tetragonal MgRuSn (space group #129) was studied in r2SCAN (remark: metallic, and in good metals electrons carry most of the heat), where its bulk over shear modulus equals 2.35, its longitudinal sound speed equals 4.32 km/s, its transverse sound speed equals 2.25 km/s, its mean sound speed equals 2.52 km/s, its Debye temperature equals 277 K and its minimum lattice thermal conductivity equals 0.67 W/(m K).